Calculated properties

Q: What does DFT-HSE06 give for the (100) surface plane of NaNiO₂ (sodium nickelate) [Pmmn] (11.2 Å thick layer)?
A: The largest on-site spin moment is 1.592 μ_B.

Q: What does DFT-r2SCAN give for Cu₆Rh [R3̄m]?
A: The shortest Cu–Cu bond length is 2.40 Å and the nearest-neighbour Rh–Cu distance is 2.51 Å.

Q: What does r2SCAN+U give for aureolin (K₃CoN₆O₁₂)?
A: The bulk modulus B0 is 27 GPa.

Q: What does DFT-r2SCAN give for CoNa₅O₂Se [P4/mmm]?
A: The nearest-neighbour Co–O distance is 1.74 Å, the nearest-neighbour Na–O distance is 2.28 Å and the nearest-neighbour Na–Se distance is 3.09 Å.

Q: What does PET-OMAD-S (machine-learned potential) give for AlGa₂BP₄ [R3m] (in the Ga₂AlBAs₄ lattice)?
A: The minimum optical phonon frequency ω_min at the Γ point (imaginary modes negative) is 69.18 1/cm.

Task: estimate the DFT-r2SCAN result for IrErGe [Pnma] (remark: 4f levels left out).
Answer: computed Eg 0.00 eV

Task: estimate the DFT-r2SCAN result for AgGaGeS₄ (AGGS) [I4̄].
Answer: valence-band hole effective mass within the ab plane 1.8 m_e and effective mass of holes in the c direction 3.1 m_e

Task: estimate the DFT-r2SCAN result for Sc3Ag2In3 [P-62m].
Answer: ρλ along the worst axis 23.7 ×10⁻¹⁶ Ω m²

Task: estimate the r2SCAN+rVV10 result for PtZrVSe₆ [P3m1].
Answer: electronic DOS in a window of about ±0.2 eV centered on the Fermi energy 0.331 states/eV per atom, degree of spin polarisation around EF 67.30 % and largest on-site spin moment 1.617 μ_B

Q: What does DFT-r2SCAN give for ScAl3 [I4/mmm]?
A: The interband part of Im ε(ω) at a photon energy of 3 eV is 18 and the interband part of Im ε(ω) at a photon energy of 5 eV is 10.

Q: What does r2SCAN+rVV10 with HSE06 band edges give for tetragonal MgSb₂O₆(100) grown on cubic BP(110)?
A: The band offset VBM(film) − VBM(substrate) is -2.74 eV and the band offset CBM(film) − CBM(substrate) is -1.42 eV.

Task: estimate the r2SCAN + SOC result for electron carriers in AgBS₂ [R3c].
Answer: thermoelectric power (TEP) at 300 K with doping of 1e+18 per cubic centimetre -663 μV K⁻¹, thermoelectric power (TEP) at 300 K with doping of 1e+19 per cubic centimetre -465 μV K⁻¹, thermoelectric power (TEP) at 300 K with doping of 1e+20 per cubic centimetre -270 μV K⁻¹ and thermoelectric power (TEP) at 300 K with doping of 1e+21 per cubic centimetre -97 μV K⁻¹

Q: What does HSE06+BSE give for CBrAs [R3m]?
A: The binding energy of the lowest zero-momentum exciton is 2.676 eV and the energy of the lowest optically active exciton is 3.302 eV.

Task: estimate the HSEsol result for PtTa₅ [Cmmm].
Answer: minimum optical phonon frequency ω_min at the Γ point (imaginary modes negative) 104.9 1/cm

Q: What does r2SCAN+U shifted to the HSE06 gap give for MnLuF₅ [C2/c]?
A: The long-wavelength limit of the optical refractive index n∞ is 1.47, the electronic contribution to the dielectric constant is 2.15, the n at 589 nm is 1.48, the zero-frequency electronic birefringence Δn(0) is 0.021, the birefringence at 589 nm is 0.022 and the reciprocal dispersive power is 78.

Task: estimate the DFT-HSE06 result for K3RbCl8F4 [I4/mmm].
Answer: average electron effective mass 0.62 m_e